Computed values

When LiRh2Ge in Fm-3m (on the lattice of LiCu2Ge) is calculated with PBEsol+DMFT, the Sommerfeld constant is 2.656 mJ/(mol K²).